First-principles data

Mn₂CrI₄Br₂ [C2/m]; r2SCAN; V/N 33.6 Å3/atom
Zn₂PI [I-42d]; r²SCAN+rVV10; mass density 4.75 g cm⁻³; energy above the lowest-energy combination of other phases -7 meV/atom; atomisation energy per atom 2.52 eV atom⁻¹
Sc₄Rh₂PdZn [R-3m], neutral Zn monovacancy (V_Zn), 32-atom cell, from the pure elements; PBEsol; formation energy 0.79 eV
BaZnTe₂O₇ [Ama2], at 300 K; r2SCAN; upper cut-off frequency enclosing 50% of the integrated spectral thermal conductivity κ(ω) for 100 nm grains 61 cm^-1; upper cut-off frequency enclosing 90% of the integrated spectral thermal conductivity κ(ω) for 100 nm grains 273 cm^-1
CrP₂S₆ [R3]; r²SCAN+rVV10; normalized volume derivative of the magnetic moment, (V/M)(dM/dV) 0.12; B 21.5 GPa
TaNb12In3 [Pmmm], (010) surface; r2SCAN; surface energy γ 2.18 J/m²
Rb₂TbScTe₄ [P2/m], Zr incorporated on the Tb sublattice (Zr_Tb); HSE06 (remark: 4f levels left out); donor level (+1/0) above Ev 1.20 eV; donor level (+1/0) below Ec 0.51 eV
Ba₃YPd₂O₉ [P6₃/mmc]; r2SCAN; TC 55 K; magnetic ordering temperature in the mean-field approximation 85 K; θCW 85 K; spin-wave bandwidth 163 meV
MoSi2-type Cr₂Al, -2% uniaxial strain along [100]; PBEsol; lowest q = 0 optical phonon frequency ν_opt (minus sign if imaginary) 219.1 cm^-1
amorphous Nb₀.₇₂Ge₀.₁₄Zr₀.₁₄O₂.₃₆; r²SCAN+rVV10 (remark: a learned potential made the glass); ρ 4.35 g cm⁻³
ScTiAl [P63/mmc]; r2SCAN; E_f -0.30 eV atom⁻¹
MgInAlF₆(2-1-14) [P312], MgInAlF₆ termination above MgInAlF₆; r2SCAN; occupied surface-state level above the bulk VBM 0.11 eV; direction-averaged surface stress (tensile positive) 0.1 N/m
CsRbMgPb [P2₁/m]; HSE06; calculated direct band gap 0.42 eV; bandgap calculated with spin–orbit coupling (SOC) 0.18 eV; calculated SOC-corrected minimum direct gap 0.40 eV
CaCuAsO₄ [Imma], holes; HSE06+SOC; max. power factor/τ (T = 300 K) 7.5 ×10¹⁰ W/(m K² s); max. power factor/τ (T = 600 K) 20 ×10¹⁰ W/(m K² s); max. power factor/τ (T = 900 K) 28 ×10¹⁰ W/(m K² s)
BaCu₂Te₂(001) [Pnma], CuTe termination above Cu, from the bulk band edges; r²SCAN+rVV10; valence band maximum below the vacuum level 4.34 eV
Fe₃Ge [Pmmn]; r2SCAN; intensity reflection coefficient at 450 nm 50 %; intensity reflection coefficient at 550 nm 54 %; intensity reflection coefficient at 633 nm 55 %; intensity reflection coefficient at 650 nm 55 %